HfZrTa2Ge2 (I4mm), -1% uniaxial strain along [110]
functional: r2SCAN
volume: 18 Å³ per atom

SrCa2SnSe4 (P2/m)
functional: r2SCAN+rVV10 shifted to the HSE06 gap
calculated onset above band gap: 0.19 eV
onset of direct absorption at 10 per μm: 3.11 eV
direct absorption at 589 nm: 0.00 per μm
efficiency of an ideal solar cell 0.5 μm thick by direct absorption: 11.5 %

YPdAu4 (R3m)
functional: r2SCAN+SOC
energy of formation: -0.6 eV per atom

VCr2Cu (P4/mmm)
functional: r2SCAN
net moment: 0.9 μB per atom

BaRuTeO6 (P312), T/K = 600
functional: r2SCAN
lattice thermal conductivity: 2.7 W/(m K)
isotopically pure lattice thermal conductivity: 2.7 W/(m K)
lattice thermal conductivity in 100 nm grains: 2.3 W/(m K)
lattice thermal diffusivity: 1.1 mm²/s
isochoric heat capacity: 2.49 MJ/(m³ K)
heat capacity weighted anharmonic linewidth percent of frequency: 3.7

SrEuBr2F2 (P4mm)
functional: r2SCAN+rVV10
electrons per atom (filled shells, Eu 5d): 0.8
band centre from the valence band top (filled shells, Eu 5d): -6.45 eV
electrons per atom (filled shells, Eu 4f): 7.0
band centre from the valence band top (filled shells, Eu 4f): -0.10 eV
electrons per atom (filled shells, Br 4p): 5.5
band centre from the valence band top (filled shells, Br 4p): -5.12 eV

Cu2CdSiTe2S2 (Fmm2)
functional: HSE06
volume: 24 Å³ per atom

SrWO4 (P4/nbm), Cl on O's site, in the growth that favours it most
functional: r2SCAN with HSE06 band edges
remark: further charges may be stable
formation energy with Fermi level at valence band top (charge +1): -1.48 eV
formation energy with Fermi level at valence band top (charge 0): 2.04 eV

SrFe2OS2 (Pmmn), (021) face, terminated by S over FeO, S and Fe
functional: r2SCAN
work function: 3.9 eV

NdPd3Si2 (C2/m)
functional: r2SCAN
bulk modulus: 141 GPa

NaAgBaFeV2O8 (P3m1)
functional: PBEsol
energy of formation: -2.1 eV per atom

Sr2EuSbBr3 (P4/mmm)
functional: r2SCAN+U
Curie Weiss temperature: -22 K